Task: estimate the HSE06 result for the chlorine interstitial in non-crystalline O66.67Sn33.33 (remark: this method failed its lab check; a learned potential made the glass).
Answer: standard deviation over sites of the transition level above valence band (0/-1) 0.29 eV and standard deviation over sites of the transition level above valence band (+1/-1) 0.27 eV

Task: estimate the r²SCAN result for beta-Ag2Te (P21/c).
Answer: sunlight absorbed by an opaque piece 59 %, daylight through a 10 nm film 29 %, width of hyperbolic range 0.00 eV and mean interband ε2 from 800 to 2500 nm 4.5

Q: What does r²SCAN+U give for α-MnO(OH)?
A: The mean on site force constant (Mn) is 330 N/m, the mean on site force constant (O) is 282 N/m and the mean on site force constant (H) is 201 N/m.

Task: estimate the r²SCAN with spin–orbit coupling result for electrons in AgInGeSe4 (I-4).
Answer: highest power factor over relaxation time (with a coefficient of at least 100 microvolt per K, 300 K) 1.8 ×10¹⁰ W/(m K² s), highest power factor over relaxation time (with a coefficient of at least 100 microvolt per K, 600 K) 4.8 ×10¹⁰ W/(m K² s) and highest power factor over relaxation time (with a coefficient of at least 100 microvolt per K, 900 K) 12 ×10¹⁰ W/(m K² s)

Task: estimate the r²SCAN result for Cu6FeGeSe8 (F-43m).
Answer: states at the Fermi level per eV per atom of its element (Cu 3d) 0.62, states at the Fermi level per eV per atom of its element (Fe 3d) 0.50, states at the Fermi level per eV per atom of its element (Ge 4s) 0.009, states at the Fermi level per eV per atom of its element (Ge 4p) 0.030 and states at the Fermi level per eV per atom of its element (Se 4p) 0.72

Task: estimate the r²SCAN result for Bi2Si3O9 (P63/m) (at 300 K).
Answer: cubic forces at classical thermal displacements percent of harmonic 13, four phonon percent of heat carrying phonons scattering 13 and tunnelling percent of conductivity 11

Task: estimate the r²SCAN shifted to the HSE06 gap result for Y2Cu2O5 (Pnma).
Answer: calculated onset above band gap 0.11 eV, onset of direct absorption at 10 per μm 2.53 eV, direct absorption at 589 nm 0.00 per μm and efficiency of an ideal solar cell 0.5 μm thick by direct absorption 12.1 %

Task: estimate the r²SCAN result for Ti3AlC2 MAX phase.
Answer: volume 12.7 Å³ per atom

Q: What does r²SCAN+rVV10 give for a LiLaBi2(100) slab (P4/nmm) (LiLaBi2-terminated, with LiLaBi2 beneath)?
A: The tensile surface stress averaged over directions is 0.1 N/m.

Task: estimate the PBEsol result for GeI2 (P63mc).
Answer: hole mass (harmonic mean over directions) 1.357 m_e

Q: What does r²SCAN+U+rVV10 give for VO(SeO3)·H2O (P-1) (remark: without LO-TO splitting)?
A: The highest zone-center phonon frequency is 3681 cm⁻¹.

Task: estimate the r²SCAN result for MoCo5Ga4 (P4/mmm).
Answer: states at the Fermi level per eV per atom of its element (Mo 4d) 0.60, states at the Fermi level per eV per atom of its element (Co 3d) 0.31, states at the Fermi level per eV per atom of its element (Ga 4s) 0.009 and states at the Fermi level per eV per atom of its element (Ga 4p) 0.082

Q: What does r²SCAN give for Nd2MgTiO6 (P21/c)?
A: The volume is 11.9 Å³ per atom.

Task: estimate the r²SCAN+rVV10 result for non-crystalline Sn11Te89 (at.%) (remark: a learned potential made the glass).
Answer: density 5.93 g/cm³

Q: What does r²SCAN+rVV10 give for ordered Bi2Te1.5Se1.5 (R3m)?
A: The calculated band gap is 0.46 eV.

Q: What does r²SCAN give for SrTa2O6 (P-31m)?
A: The distance to the next valence band is 0.02 eV.

Q: What does r²SCAN give for ordered KNa0.25Li0.75S0.5Se0.5 (Fmm2)?
A: The density is 2.425 g/cm³, the mean distance to the nearest neighbour is 2.820 Å, the lattice constant a is 8.976 Å, the lattice constant b is 8.980 Å, the lattice constant c is 14.35 Å and the mean distance from Li to its 4 nearest neighbours is 2.630 Å.

Q: What does r²SCAN+rVV10 give for C12H20N12Na2NiO18 (P-1)?
A: The gap slope with pressure is 59.2 meV/GPa, the calculated gap slope with log volume is -1.65 eV, the calculated least direct gap slope with log volume is -1.67 eV and the hydrostatic bulk modulus is 27.8 GPa.

Task: estimate the r²SCAN result for BaY4S6 (Cmcm).
Answer: width of hyperbolic range 1.12 eV and mean interband ε2 from 800 to 2500 nm 4.9

Q: What does PET-OMat-S (machine-learned potential) give for NaLaTe2 (R-3m)?
A: The lowest optical phonon at the zone centre (negative if imaginary) is 84.19 cm⁻¹, the mean lattice thermal conductivity at 300 K is 1.455 W/(m K), the lattice thermal conductivity across the c axis at 300 K is 1.809 W/(m K), the lattice thermal conductivity along the c axis at 300 K is 0.748 W/(m K) and the mean lattice thermal conductivity at 300 K with a single isotope of each element is 1.467 W/(m K).

Task: estimate the r²SCAN result for Nb6CoAs2 (P-62m).
Answer: volume 16.5 Å³ per atom

Q: What does r²SCAN+rVV10 give for Pb2TeI2 (P-3m1)?
A: The field gradient Vzz (Pb) is 0.78 ×10²¹ V/m², the field gradient's asymmetry (Pb) is 0.00, the field gradient Vzz (Te) is 1.03 ×10²¹ V/m², the field gradient's asymmetry (Te) is 0.00, the field gradient Vzz (I) is 0.80 ×10²¹ V/m² and the field gradient's asymmetry (I) is 0.00.

Task: estimate the PBEsol result for a neutral missing cobalt atom in WCoNi2 (I-4m2) (32-atom cell, μ_i = μ_i(pure element)).
Answer: formation energy 2.24 eV

Q: What does r²SCAN give for Ag4SF2 (P2/m)?
A: The volume is 17.7 Å³ per atom.